Nb6OsPd (space group Pm-3, cubic)
functional: r2SCAN
bulk modulus: 217 GPa

Cs2UO2(NO3)4 (space group P2_1/c, monoclinic)
functional: r2SCAN+rVV10
bulk modulus: 22 GPa

MnFe4B2P (space group I4/mcm, tetragonal)
functional: r2SCAN
bulk modulus: 193 GPa

SrVTeO6 (space group P312, trigonal)
functional: r2SCAN
bulk modulus: 104 GPa

Si3As4 (space group P2_1/m, monoclinic)
functional: r2SCAN
bulk modulus: 17 GPa

Pt3Ag5 (space group R-3m, rhombohedral)
functional: PBEsol
bulk modulus: 176 GPa

Sc4Rh2In5 (space group P2/m)
functional: r2SCAN
bulk modulus: 79 GPa

InVO2 (space group C2/m, monoclinic)
functional: r2SCAN+U
bulk modulus: 138 GPa